Calculated properties

Boltzmann equation in r2SCAN, with Al's mass set to 69.7 gives chalcopyrite CuAlTe2 (temperature: 300, mass of: Al, mass: 69.7) a mean lattice thermal conductivity at 300 K by the Boltzmann equation in r2SCAN, with one element's mass changed of 11.00 W/(m K), a lattice thermal conductivity in its best direction at 300 K by the Boltzmann equation in r2SCAN, with one element's mass changed of 11.10 W/(m K), a lattice thermal conductivity in its worst direction at 300 K by the Boltzmann equation in r2SCAN, with one element's mass changed of 10.95 W/(m K), a ratio of the best direction's lattice thermal conductivity to the worst's at 300 K by the Boltzmann equation in r2SCAN, with one element's mass changed of 1.01, a mean lattice thermal conductivity with one isotope of each element at 300 K by the Boltzmann equation in r2SCAN, with one element's mass changed of 11.18 W/(m K) and a mean width of the phonons, as a share of their frequency, at 300 K by the Boltzmann equation in r2SCAN, with one element's mass changed of 1.03 %.
Boltzmann equation in r2SCAN, with Zn's mass set to 54.9 predicts that ZrCuSiAs-type LaZnAsO in P4/nmm, #129 (temperature: 300, mass of: Zn, mass: 54.9) has a mean lattice thermal conductivity at 300 K by the Boltzmann equation in r2SCAN, with one element's mass changed of 6.65 W/(m K), a lattice thermal conductivity in its best direction at 300 K by the Boltzmann equation in r2SCAN, with one element's mass changed of 8.28 W/(m K), a lattice thermal conductivity in its worst direction at 300 K by the Boltzmann equation in r2SCAN, with one element's mass changed of 3.38 W/(m K), a ratio of the best direction's lattice thermal conductivity to the worst's at 300 K by the Boltzmann equation in r2SCAN, with one element's mass changed of 2.45, a mean lattice thermal conductivity with one isotope of each element at 300 K by the Boltzmann equation in r2SCAN, with one element's mass changed of 6.69 W/(m K) and a mean width of the phonons, as a share of their frequency, at 300 K by the Boltzmann equation in r2SCAN, with one element's mass changed of 1.80 %.
Boltzmann equation in r2SCAN, with P's mass set to 14 predicts that zinc-blende BP in F-43m (temperature: 300, grain: 20, mass of: P, mass: 14.0) has a mean lattice thermal conductivity at 300 K by the Boltzmann equation in r2SCAN, with one element's mass changed of 509.73 W/(m K), a lattice thermal conductivity in its best direction at 300 K by the Boltzmann equation in r2SCAN, with one element's mass changed of 509.73 W/(m K), a lattice thermal conductivity in its worst direction at 300 K by the Boltzmann equation in r2SCAN, with one element's mass changed of 509.73 W/(m K), a ratio of the best direction's lattice thermal conductivity to the worst's at 300 K by the Boltzmann equation in r2SCAN, with one element's mass changed of 1.00, a mean lattice thermal conductivity with one isotope of each element at 300 K by the Boltzmann equation in r2SCAN, with one element's mass changed of 745.53 W/(m K) and a mean width of the phonons, as a share of their frequency, at 300 K by the Boltzmann equation in r2SCAN, with one element's mass changed of 0.08 %.
Boltzmann equation in r2SCAN+rVV10, with Hg's mass set to 112.4 gives HgCdS2 in P-4m2 (temperature: 300, mass of: Hg, mass: 112.4) a mean lattice thermal conductivity at 300 K by the Boltzmann equation in r2SCAN, with one element's mass changed of 1.17 W/(m K), a lattice thermal conductivity in its best direction at 300 K by the Boltzmann equation in r2SCAN, with one element's mass changed of 1.25 W/(m K), a lattice thermal conductivity in its worst direction at 300 K by the Boltzmann equation in r2SCAN, with one element's mass changed of 1.00 W/(m K), a ratio of the best direction's lattice thermal conductivity to the worst's at 300 K by the Boltzmann equation in r2SCAN, with one element's mass changed of 1.25, a mean lattice thermal conductivity with one isotope of each element at 300 K by the Boltzmann equation in r2SCAN, with one element's mass changed of 1.17 W/(m K) and a mean width of the phonons, as a share of their frequency, at 300 K by the Boltzmann equation in r2SCAN, with one element's mass changed of 5.87 %.
Boltzmann equation in r2SCAN+rVV10, with Tl's mass set to 114.8 predicts that TlIn3S3 in Pnnm, #58 (temperature: 300, mass of: Tl, mass: 114.8) has a mean lattice thermal conductivity at 300 K by the Boltzmann equation in r2SCAN, with one element's mass changed of 1.42 W/(m K), a lattice thermal conductivity in its best direction at 300 K by the Boltzmann equation in r2SCAN, with one element's mass changed of 2.27 W/(m K), a lattice thermal conductivity in its worst direction at 300 K by the Boltzmann equation in r2SCAN, with one element's mass changed of 0.79 W/(m K), a ratio of the best direction's lattice thermal conductivity to the worst's at 300 K by the Boltzmann equation in r2SCAN, with one element's mass changed of 2.87, a mean lattice thermal conductivity with one isotope of each element at 300 K by the Boltzmann equation in r2SCAN, with one element's mass changed of 1.42 W/(m K) and a mean width of the phonons, as a share of their frequency, at 300 K by the Boltzmann equation in r2SCAN, with one element's mass changed of 2.50 %.